First-principles data

With r2SCAN, we obtain for monoclinic Ba2Si3O8 (No. 4) (remark: signs depend on the cell's orientation) a second-order nonlinear coefficient d22 of 0.14 pm/V, a second-order nonlinear coefficient d23 of -0.07 pm/V, a second-order nonlinear coefficient d14 of -0.02 pm/V and a second-order nonlinear coefficient d16 of -0.01 pm/V.
With r2SCAN, we obtain for monoclinic BaSi7N10 (No. 7) (remark: signs depend on the cell's orientation) a second-order nonlinear coefficient d31 of -0.92 pm/V, a second-order nonlinear coefficient d13 of -0.80 pm/V, a second-order nonlinear coefficient d12 of 0.65 pm/V, a second-order nonlinear coefficient d32 of 0.26 pm/V, a second-order nonlinear coefficient d33 of 0.11 pm/V and a second-order nonlinear coefficient d11 of -0.03 pm/V.
With r2SCAN, we obtain for hexagonal ZrS2 (No. 186) (remark: signs depend on the cell's orientation) a second-order nonlinear coefficient d33 of -8.94 pm/V and a second-order nonlinear coefficient d31 of 0.99 pm/V.
Calculations on CdZnTe2 (P3m1) with r2SCAN (remark: signs depend on the cell's orientation) yield a second-order nonlinear coefficient d33 of 78.2 pm/V, a second-order nonlinear coefficient d31 of -22.6 pm/V and a second-order nonlinear coefficient d22 of -3.62 pm/V.
Calculations on cubic Al2Ca3Na2F14 (No. 199) with r2SCAN (remark: signs depend on the cell's orientation) yield a second-order nonlinear coefficient d14 of 0.04 pm/V.
With r2SCAN, we obtain for triclinic Ga2ZnTe2S2 (No. 1) (remark: signs depend on the cell's orientation) a second-order nonlinear coefficient d11 of -6.30 pm/V, a second-order nonlinear coefficient d16 of 3.59 pm/V, a second-order nonlinear coefficient d31 of -1.55 pm/V and a second-order nonlinear coefficient d13 of -0.44 pm/V.